Computed values

With PBEsol, with HSE06's band energies, we obtain for tetragonal CdZnSi2P4 [I-4, tetragonal] an electron mobility weighted by the density-of-states effective mass to the power 3/2 of 150 cm2/V·s and an electron mobility along the c axis of 260 cm2/V·s.